crystal; space group; case; functional; remark; result
RaAuAmSe3; Cmcm, no. 63; -; r²SCAN+rVV10; -; "μ_Au -0.06 μ_B; μ_Am 6.04 μ_B"
La2Al3Si4; Cmce; -; r2SCAN; -; "CIE L* 82; CIE a* 1; b* value 0.00; C*_ab 1"
BaGa2Se4; Cccm, no. 66; -; the study of doping limits (r²SCAN+rVV10, against HSE06's band edges); -; "p-type doping limit relative to the valence band maximum 0.17 eV; n-type doping limit (E_CBM − E_F) -0.064 eV"
Sc4NiRh2Pd; R-3m, no. 166; -; r2SCAN; -; "electric field gradient V_zz at Ni 0.62 ×10²¹ V/m²; η_Q(Ni) 0.00; magnitude of the Ni quadrupole coupling constant 2.42 MHz; max. NQR freq. (Ni) 1.21 MHz; electric field gradient V_zz at Rh -0.06 ×10²¹ V/m²; η_Q(Rh) 0.00"
Hf2PdPt9; P4/mmm, no. 123; -; r2SCAN; -; bulk resistivity times mean free path along the axis where the product is largest 21.5 ×10⁻¹⁶ Ω m²
Y2NiIr4Ga3; P-4m2, no. 115; -; r2SCAN; -; "Y-4d N(E_F) per eV per Y atom 0.35; Ni-3d N(E_F) per eV per Ni atom 1.07; Ir-5d N(E_F) per eV per Ir atom 0.57; Ga-4s N(E_F) per eV per Ga atom 0.060; Ga-4p N(E_F) per eV per Ga atom 0.25"
Sc5Au4In; P4/mmm, no. 123; -; r2SCAN; -; "In 5p orbital occupancy per atom 2.6; occupied In 5p band centre relative to E_F -2.57 eV"
HfNb2Mo; P4/mmm, no. 123; -; HSE06; doubtful: it includes the strain energy of another functional's geometry; formation energy from the elements 0.0 eV atom⁻¹
C12H9CdN3O4; P-1, no. 2; -; r²SCAN+rVV10 shifted to the HSE06 gap; -; "threshold energy for direct absorption of 1 per micrometer 4.23 eV; computed absorption threshold measured from the band-gap energy 0.00 eV; threshold energy for direct absorption of 10 per micrometer 4.25 eV; direct optical absorption coefficient α at λ = 589 nm 0.00 per μm; maximum theoretical PV efficiency for a 0.5-micrometer-thick absorber (direct absorption only) 0.0 %"
MgNiGe (301) surface; Pnma, no. 62; spin polarization neglected; r2SCAN; -; workfunction 4.1 eV
ordered Cd0.2Hg0.6Zn0.2Te (11-20) surface; R3m, no. 160; 4.5 Å slab; r²SCAN+D3(BJ); doubtful: it includes the strain energy of another functional's geometry; surface energy σ 0.2 J m-2
face-centered cubic Au(110) on a cubic Sc2O3(110) substrate; -; -; r²SCAN+rVV10 with HSE06 band edges; this method failed a lab check: a barrier's change between two metals on one substrate; "n-type Schottky barrier height 2.75 eV; p-type Schottky barrier height 2.94 eV"
wurtzstannite Cu2ZnSnS4; -; -; HSE06; -; computed electronic band gap 1.2 eV
Ca3(BO3)P; P63/mmc; -; r2SCAN; -; energy spacing of the two uppermost valence bands 0.00 eV
Sc5VRu6; Cmmm, no. 65; -; r2SCAN; -; "reflectance (λ = 450 nm) 51 %; reflectance (λ = 550 nm) 54 %; reflectance (λ = 633 nm) 54 %; reflectance (λ = 650 nm) 54 %"
Ti3MoC4; R-3m, no. 166; -; r2SCAN; -; "root-mean-square Fermi speed ⟨v_F²⟩^(1/2) 5.12 10⁵ m/s; plasma energy along the a direction 4.06 eV; intraband plasma frequency for b-axis polarisation 4.06 eV; c-axis plasma frequency 3.89 eV"